DFT results

We ran r2SCAN on LaYO2Se (space group P21/m) (at 300 K) and found that its cutoff frequency for 50% of the phonon heat transport in 100 nm grains is 79 cm-1 and its cutoff frequency for 90% of the phonon heat transport in 100 nm grains is 335 cm-1.
We ran HSE06 on ZrRuO4 (space group P21212, orthorhombic) and found that its theoretical smallest direct band-gap energy Eg,dir is 0.36 eV.
We ran LDA on Co5CuAl4 (space group P4/mmm, tetragonal) (on the lattice of Ir5CuAl4) and found that its magnetic moment per atom is 0.11 μB/atom.
When SrMoF5 (space group C2/c, monoclinic) is calculated with r2SCAN+U, the maximum spin moment within an atomic sphere is 1.70 Bohr magnetons, the average spin splitting in the highest 1 eV of occupied states is 0.015 eV, the mean spin-splitting energy over the first 1 eV of the unoccupied bands is 0.014 eV and the altermagnetic stabilisation energy, min E_other − min EAM is 0.0 meV per magnetic atom.
We ran r2SCAN on La5Ag4In (space group P4/mmm, tetragonal) and found that its average Bader volume per La atom is 25.3 Å^3, its average Bader volume per Ag atom is 30.6 Å^3 and its average Bader volume per In atom is 35.2 Å^3.
When MgSn2O3(100) surface (space group Pnma, orthorhombic) (terminated by O over MgSn and Sn, from the bulk band edges) is calculated with HSE06, the surface electron affinity χ is 3.43 eV.
When MnRu5Si4 (space group P4/mmm, tetragonal) is calculated with SevenNet-0 (machine-learned potential) (remark: not the ground state), the bulk modulus B0 is 259 GPa.
When chalcopyrite CuAlSe2 (space group I-42d) is calculated with HSE06, the theoretical bandgap is 2.30 eV. Experiment gives it a band gap of 2.71 eV (chalcopyrite).